{"compound": "TiSnGeO6", "space_group": "P-31c", "system": "at 300 K", "method": "r²SCAN", "median MFP of heat-carrying phonons [nm]": 89, "median velocity of the phonons responsible for heat conduction [km s⁻¹]": 4.1, "median lifetime of heat-carrying phonons [ps]": 15}
{"compound": "I3Zr", "space_group": "P63/mcm, hexagonal", "method": "r2SCAN+D3(BJ)", "a-axis length [Å]": 7.351, "lattice parameter c [Å]": 6.538, "lab value": "a = 7.285, c = 6.659 Å (hexagonal)"}
{"compound": "filled β-cristobalite-type CsTaN2", "space_group": "Fd-3m", "method": "r²SCAN", "shortest Ta–N bond length [Å]": 1.92, "shortest Cs–N bond length [Å]": 3.68}
{"compound": "AgAuLaPd", "space_group": "R3m, rhombohedral", "system": "(11-20) face, 9.2-Å-thick slab", "method": "GGA-PBEsol", "DOS within ~0.2 eV of E_F [states/eV per atom]": 0.514}
{"compound": "Ga3IrMg2", "space_group": "P63/mmc, hexagonal", "method": "r²SCAN", "⟨q_Bader⟩(Mg) [e]": 1.61, "⟨q_Bader⟩(Ir) [e]": -2.21, "⟨q_Bader⟩(Ga) [e]": -0.34}
{"compound": "Cu4EuP3", "space_group": "P4/mmm, tetragonal", "method": "r²SCAN", "Eu 5d electron count per atom (filled states)": 2.1, "Eu 4f electron count per atom (filled states)": 6.8, "Eu 4f-band center vs. E_F (occupied states) [eV]": -0.49, "Cu 3d electron count per atom (filled states)": 9.7, "Cu 3d-band center vs. E_F (occupied states) [eV]": -3.54, "P 3p electron count per atom (filled states)": 4.0}
{"compound": "Al3Fe2Hf3Rh", "space_group": "P-62m, hexagonal", "method": "HSE", "volume [Å³ per atom]": 16}
{"compound": "Cd4Se3Te", "space_group": "P-43m, cubic", "system": "lithium dopant on a cadmium site (LiCd)", "method": "r2SCAN+rVV10 with HSE06 band edges", "remark": "further charges may be stable", "N_unpaired (q = 0)": 1, "N_unpaired (q = -1)": 0.00}
{"compound": "F4MnSn", "space_group": "P-1, triclinic", "system": "(1-10) face, terminated by a half layer of Sn2F2 over F, from the bulk band edges", "method": "HSE", "CBM depth below vacuum [eV]": 2.4}
{"compound": "Co5P5Ta4", "space_group": "I-4, tetragonal", "system": "at 4 gigapascals", "method": "r²SCAN", "calculated minimum direct band gap [eV]": 1.344}
{"compound": "Cu3TaTe2Se2", "space_group": "Cmm2", "method": "r²SCAN", "remark": "signs depend on the cell's orientation", "second-order nonlinear coefficient d31 [pm/V]": 27.2, "second-order nonlinear coefficient d33 [pm/V]": -17.7, "second-order nonlinear coefficient d32 [pm/V]": -9.80}
{"compound": "I6Rb2W", "space_group": "I4/m, tetragonal", "method": "r2SCAN+U+rVV10", "W-projected spin moment magnitude from a calculation with spin-orbit coupling [μ_B]": 1.60}